Rb2LaNpO6 in No. 225 was studied in r2SCAN shifted to the HSE06 gap + SOC, where its α at 589 nm (direct transitions only) equals 0.00 per μm and its ideal PCE at 0.5 μm absorber thickness (direct transitions only) equals 3.0 %.
Within r2SCAN meta-GGA, Sr2GaOsO6 in No. 225 is found to have an unsigned on-site spin magnetic moment (Os, w/ SOC) of 1.26 μB.
Ba4IrBr4 in No. 12 was studied in r2SCAN+rVV10, where its DOS at the Fermi level (SOC included) equals 0.40 per eV per atom.
Within SevenNet-l3i5 (machine-learned potential), EuCo4P3 in No. 123 (-1% biaxial strain in the (001) plane) is found to have a strain energy of 1.794 meV/atom and a mean in-plane normal stress in the tension-positive convention of -2.070 GPa.
HgS (mercury sulfide) in No. 31 was studied in r2SCAN+rVV10, where its a-axis electron effective mass equals 0.18 m₀, its effective electron mass in the c direction equals 0.24 m₀ and its electron effective mass along [010] equals 0.34 m₀. When HgS (sphalerite, F-43m) is measured, the electron mass is 0.045 m_e. When HgS (zinc blende, F-43m) is measured, the electron mass is 0.05 m_e.
Within HSE06 hybrid DFT, LiZrPtGa in No. 216 is found to have a calculated bandgap energy of 1.80 eV.
Within r2SCAN meta-GGA, Cu7GaAl4 in P-1 is found to have a width of the energy range where the principal components of Re ε differ in sign of 0.00 eV and an average interband ε₂ between 800 and 2500 nm of 35.
Within r2SCAN meta-GGA, BaMgPt2Ga in No. 119 is found to have an unscreened plasma energy of the conduction electrons of 4.68 eV, a smallest principal value of unscreened ħω_p of 4.22 eV, a lowest bulk plasmon energy of 11.49 eV, a quasi-static Q_LSPR (−ε1/ε2) at 633 nm of 0.52, a solar absorptance at zero transmittance of 39 % and a visible light transmittance of a 10 nm film of 39 %.
Within r2SCAN meta-GGA, MoNi2Pt6 in No. 12 is found to have a magnetization M of 0.00 μ_B/atom.
WPd3Rh5 in Imm2 was studied in DFT (PBEsol), where its formation energy equals -0.10 eV/atom.
Within optB86b-vdW, Nb3As2Te2 in P-3m1 is found to have a volume of 21.3 Å^3/atom.
Within r2SCAN meta-GGA, Rb3Pb2PaO6 in P-3m1 is found to have a ΔE_hull of 0.0 meV/atom, a cohesive energy of 4.83 eV/atom, a calculated density of 6.55 g cm⁻³ and a formation enthalpy with spin-orbit coupling of -2.203 eV/atom.